Task: estimate the r²SCAN result for bulk Pt7Sb.
Answer: volume change on formation from the elements -8.23 %, energy of formation ΔEf -76.00 kJ/mol, energy relative to competing phases 15.60 kJ/mol, Young's modulus of elasticity 103.200 GPa, B0 240.0 GPa and shear modulus G 36.1 GPa

Task: estimate the r²SCAN result for PtAl2 with Pb on 3 of 14 Al sites (remark: it fails the test of stability).
Answer: volume change on formation from the elements 5.59 %, energy of formation ΔEf -0.732 eV/atom and energy relative to competing phases 0.18 eV/atom

Task: estimate the r²SCAN result for bulk Pd13Ga5.
Answer: volume change on formation from the elements -9.01 %, energy of formation ΔEf -985 kJ/mol, energy relative to competing phases -7.6 kJ/mol, Young's modulus of elasticity 144 GPa, B0 169 GPa and shear modulus G 53 GPa

Task: estimate the r²SCAN result for Ni5Al3 with 2/9 of the Al sublattice occupied by Sb (remark: it fails the test of stability).
Answer: volume change on formation from the elements -13.62 %, energy of formation ΔEf -0.4185 eV/atom and energy relative to competing phases 0.0675 eV/atom

Q: What does r²SCAN give for bulk CoSb?
A: The volume change on formation from the elements is -17.41 %, the energy of formation ΔEf is -8.00 kJ/mol, the energy relative to competing phases is 11.24 kJ/mol, the Young's modulus of elasticity is 147.300 GPa, the B0 is 100.5 GPa and the shear modulus G is 58.6 GPa.

Task: estimate the r²SCAN result for bulk Ni3Al4.
Answer: volume change on formation from the elements -4.88 %, energy of formation ΔEf -441.7 kJ/mol, energy relative to competing phases -1.75 kJ/mol, Young's modulus of elasticity 250 GPa, B0 154 GPa and shear modulus G 102 GPa

Q: What does r²SCAN give for Cu5Zn8 with 5/16 of the Zn sublattice occupied by In (remark: it fails the test of stability)?
A: The volume change on formation from the elements is -5.87 %, the energy of formation ΔEf is -0.0209 eV/atom and the energy relative to competing phases is 0.072 eV/atom.

Q: What does r²SCAN give for doubly substituted AuSn4 (Au → Pt at 1 of 4 Au sites, Sn → Sb at 8 of 16 Sn sites) (remark: it fails the test of stability)?
A: The volume change on formation from the elements is 1.67 %, the energy of formation ΔEf is -0.0698 eV/atom and the energy relative to competing phases is 0.094 eV/atom.

Task: estimate the r²SCAN result for Cu3Sn with Bi on 5 of 10 Sn sites (remark: it fails the test of stability).
Answer: volume change on formation from the elements -9.45 %, energy of formation ΔEf 0.0999 eV/atom and energy relative to competing phases 0.11 eV/atom

Q: What does r²SCAN give for Ni3In7 with 1/6 of the Ni sublattice occupied by Pd?
A: The volume change on formation from the elements is -9.50 %, the energy of formation ΔEf is -0.228 eV/atom and the energy relative to competing phases is 0.0018 eV/atom.

Q: What does r²SCAN give for bulk FeSb2?
A: The volume change on formation from the elements is -16.2 %, the energy of formation ΔEf is 23.13 kJ/mol, the energy relative to competing phases is 23.1 kJ/mol, the Young's modulus of elasticity is 145 GPa, the B0 is 78 GPa and the shear modulus G is 61 GPa.

Task: estimate the r²SCAN result for Cu2Sb with 3/8 of the Sb sublattice occupied by Ga (remark: it fails the test of stability).
Answer: volume change on formation from the elements -9.21 %, energy of formation ΔEf 0.0323 eV/atom and energy relative to competing phases 0.0915 eV/atom